First-principles data

Calculations on KTl4Se2I [I4/mcm] with r2SCAN+rVV10 yield a theoretical density of 7.48 g/cm^3, a formation energy with respect to competing phases of 19 meV per atom and a cohesive energy of 2.87 eV/atom. Calculations on Hg2Mn2OF6 [Fd-3m] with DFT-r2SCAN yield a theoretical density of 6.97 g/cm^3, a formation energy with respect to competing phases of 67 meV per atom, a cohesive energy of 3.54 eV/atom and a N(EF) of 0.27 per eV per atom. With DFT-r2SCAN, we obtain for Co5Al4Si2 [Immm] a theoretical density of 5.95 g/cm^3, a cohesive energy of 4.77 eV/atom and a N(EF) of 0.411 per eV per atom. Calculations on Cs2ThCl6 [P-3m1] with r2SCAN+rVV10 yield a theoretical density of 4.01 g/cm^3, a formation energy with respect to competing phases of -80 meV per atom and a cohesive energy of 4.31 eV/atom. With DFT-r2SCAN, we obtain for TiPdSi [Pnma] a theoretical density of 6.87 g/cm^3, a cohesive energy of 5.35 eV/atom and a N(EF) of 0.13 per eV per atom. With r2SCAN+rVV10, we obtain for Si(NH2)2 [Cmc21] a theoretical density of 1.59 g/cm^3, a formation energy with respect to competing phases of 204 meV per atom and a cohesive energy of 3.78 eV/atom. With DFT-r2SCAN, we obtain for ScMnNi [Imma] a theoretical density of 5.85 g/cm^3, a formation energy with respect to competing phases of -19 meV per atom, a cohesive energy of 4.32 eV/atom and a N(EF) of 0.57 per eV per atom. Calculations on RbTlPb2F6 [Pmc21] with r2SCAN+rVV10 yield a theoretical density of 7.13 g/cm^3, a formation energy with respect to competing phases of 17 meV per atom and a cohesive energy of 3.97 eV/atom. In the lab, ThC (Fm-3m) shows a density of 10.67 g/cm³ (NaCl type, x-ray) and a cohesive energy of 1435 kJ/mol, or 7.436 eV per atom (heats of formation). With DFT-r2SCAN, we obtain for NaCl-type thorium monocarbide a theoretical density of 10.51 g/cm^3, a formation energy with respect to competing phases of -2 meV per atom, a cohesive energy of 7.19 eV/atom and a N(EF) of 0.40 per eV per atom. With DFT-PBE, we obtain for LiCrAs [P4/nmm] a theoretical density of 4.79 g/cm^3, a formation energy with respect to competing phases of -6 meV per atom, a cohesive energy of 3.32 eV/atom and a N(EF) of 0.47 per eV per atom. Calculations on RbLiSc2O4 [R-3m] with DFT-r2SCAN yield a theoretical density of 4.15 g/cm^3 and a cohesive energy of 5.77 eV/atom. Calculations on K6ZnS4 [P63mc] with r2SCAN+rVV10 yield a theoretical density of 2.29 g/cm^3, a formation energy with respect to competing phases of -23 meV per atom and a cohesive energy of 3.07 eV/atom. With DFT-r2SCAN, we obtain for Lu2Ni2In [Cmmm] a theoretical density of 10.16 g/cm^3, a formation energy with respect to competing phases of -28 meV per atom, a cohesive energy of 4.63 eV/atom and a N(EF) of 0.48 per eV per atom. With DFT-r2SCAN, we obtain for Cu3FeO4 [Ibam] a theoretical density of 5.95 g/cm^3, a formation energy with respect to competing phases of 85 meV per atom and a cohesive energy of 4.38 eV/atom. Calculations on VCoOsZn [P4/nmm] with DFT-r2SCAN yield a theoretical density of 12.01 g/cm^3, a cohesive energy of 4.92 eV/atom and a N(EF) of 0.19 per eV per atom. With DFT-r2SCAN, we obtain for V2BeB6 [P6/mmm] a theoretical density of 4.27 g/cm^3, a cohesive energy of 6.04 eV/atom and a N(EF) of 0.26 per eV per atom. With DFT-r2SCAN, we obtain for CeNi2B2 [I4/mmm] a theoretical density of 7.35 g/cm^3, a formation energy with respect to competing phases of 111 meV per atom, a cohesive energy of 5.53 eV/atom and a N(EF) of 0.82 per eV per atom. With DFT-r2SCAN, we obtain for CaTi2N3 [P-3m1] a theoretical density of 4.58 g/cm^3, a formation energy with respect to competing phases of 13 meV per atom, a cohesive energy of 6.03 eV/atom and a N(EF) of 0.28 per eV per atom. Calculations on Ca2Rh2Sb [C2/c] with DFT-r2SCAN yield a theoretical density of 6.18 g/cm^3, a cohesive energy of 4.28 eV/atom and a N(EF) of 0.25 per eV per atom. Calculations on KB2F7 [C2] with DFT-PBE yield a theoretical density of 1.62 g/cm^3, a formation energy with respect to competing phases of 7 meV per atom and a cohesive energy of 5.08 eV/atom. With r2SCAN+rVV10, we obtain for KAg2NbSe4 [I-42m] a theoretical density of 5.06 g/cm^3, a formation energy with respect to competing phases of 80 meV per atom and a cohesive energy of 3.78 eV/atom. In the lab, NbSbO4 (Pna21) shows a density of 5.68 g/cm³ (stibiocolumbite, calculated from unit cell, X-ray). Calculations on stibiocolumbite (NbSbO4) with r2SCAN+rVV10 yield a theoretical density of 5.77 g/cm^3, a formation energy with respect to competing phases of -36 meV per atom and a cohesive energy of 5.84 eV/atom. With DFT-r2SCAN, we obtain for Sc3HgC [Pm-3m] a theoretical density of 6.25 g/cm^3, a cohesive energy of 4.70 eV/atom and a N(EF) of 0.79 per eV per atom. With DFT-PBEsol, we obtain for CaLaN2H [R3m] a theoretical density of 4.97 g/cm^3. With DFT-r2SCAN, we obtain for Mn4Ni3CuSb4 [P-43m] a theoretical density of 7.51 g/cm^3, a formation energy with respect to competing phases of -4 meV per atom, a cohesive energy of 3.74 eV/atom and a N(EF) of 0.22 per eV per atom. When SnTe (Fm-3m) is measured, the cohesive energy is 2.94 eV per atom (heats of formation). When SnTe (NaCl type, Fm-3m) is measured, the density is 6.43 g/cm³. With r2SCAN+rVV10, we obtain for tin telluride [Pnma] a theoretical density of 6.35 g/cm^3 and a cohesive energy of 3.26 eV/atom. With r2SCAN+rVV10, we obtain for RbAuTe2 [P4/mbm] a theoretical density of 6.42 g/cm^3, a formation energy with respect to competing phases of -24 meV per atom and a cohesive energy of 3.01 eV/atom. Calculations on SrAuSi3 [I4mm] with DFT-r2SCAN yield a theoretical density of 6.32 g/cm^3 and a N(EF) of 0.23 per eV per atom. Calculations on Sn2(BF4)ClF2 [C2/m] with r2SCAN+rVV10 yield a theoretical density of 4.11 g/cm^3, a formation energy with respect to competing phases of 31 meV per atom and a cohesive energy of 4.49 eV/atom. Calculations on Sc2RhPtGe2 [Pnma] with DFT-r2SCAN yield a theoretical density of 8.57 g/cm^3, a formation energy with respect to competing phases of 62 meV per atom, a cohesive energy of 5.53 eV/atom and a N(EF) of 0.44 per eV per atom. With DFT-r2SCAN, we obtain for MnRhZn [P4/mmm] a theoretical density of 8.85 g/cm^3, a cohesive energy of 3.78 eV/atom and a N(EF) of 0.22 per eV per atom. Calculations on Fe6IrGe [R-3m] with DFT-r2SCAN yield a theoretical density of 9.95 g/cm^3, a formation energy with respect to competing phases of 20 meV per atom, a cohesive energy of 4.97 eV/atom and a N(EF) of 0.52 per eV per atom.